Computed values

zirconium molybdenum nitride (Zr4MoN5) (R-3m) by WC -> volume of the unit cell (hexagonal axes, Z = 3) 345.1 Å³
Cu-Au-Al compound Cu4Au3Al (P4/mmm) by r2SCAN meta-GGA -> volume of the unit cell 113.2 Å³, number of atoms in the cell 8
HfZr3Al4 (Cm) by HSE06 hybrid DFT -> volume of the unit cell 309.4 Å³, number of atoms in the cell 16
strontium gallate (I-4) by r2SCAN meta-GGA -> volume of the unit cell (Z = 2) 210.0 Å³, volume per atom 15.00 Å³
cubic calcium metagermanate perovskite by r2SCAN+rVV10 -> volume of the unit cell 51.65 Å³, number of atoms in the cell 5
sodium magnesium manganese oxide (Na2MgMnO4) (P2/m) by r2SCAN+U -> volume of the unit cell (8 atoms) 80.80 Å³
wurtzite ZnO (P63mc) by DFT (PBE) -> volume of the unit cell 49.65 Å³, number of atoms in the cell 4
Pt-Ag compound Pt4Ag3 (I4/mmm) by HISS -> volume of the unit cell 223.6 Å³, number of atoms in the cell 14, volume per atom 15.97 Å³
zinc cadmium sulfide (Zn4CdS5) (I-4m2) by DFT (PBEsol) -> volume of the unit cell 404.4 Å³, number of formula units Z 2
NaHO (Cmc21) by MACE-MPA-0 (machine-learned potential) -> volume of the unit cell 125.4 Å³, number of formula units Z 4, volume per atom 10.45 Å³
BiNi2F9 (P321) by DFT (PBEsol) -> volume of the unit cell 155.4 Å³, number of atoms in the cell 12
NaSeO4 (P-1) by optB88-vdW (remark: doubtful: it relaxed to a cell whose proportions differ from the given one's by over 8%) -> volume of the unit cell (Z = 2) 168.8 Å³
indium phosphate (I4_1/amd) by r2SCAN+rVV10 -> volume of the unit cell 261.4 Å³, number of formula units Z 4, volume per atom 10.89 Å³
Cs24Pr8GaSb15O48 (P3m1) by r2SCAN meta-GGA -> volume of the unit cell 2244 Å³, number of formula units Z 1
Y2MnFe3Al4C2 (Fmmm) by DFT (PBEsol) -> volume of the unit cell (Z = 4) 645.0 Å³
lithium titanium oxide (Li3Ti4O8) (P-4m2) by r2SCAN meta-GGA -> volume of the unit cell 137.7 Å³, number of formula units Z 1